Mg1 O6 V2 [P-1], gap: HSE06, wavelength: 225, period: 91, width: 27, height: 136 by r²SCAN+U with the gap of HSE06, with independent particles => film refractive index at 225 nm 2.74, extinction coefficient κ of the film at a wavelength of 225 nm 1.24